Mn-Rh-Pt-In compound MnRhPtIn [#216] by PET-OMat-S (machine-learned potential) → cell volume V 257.0 Å³, number of atoms in the cell 16
lead zinc selenide (Pb₃ZnSe₄) [#121] by DFT-r2SCAN → unit cell volume (16 atoms) 558.4 Å³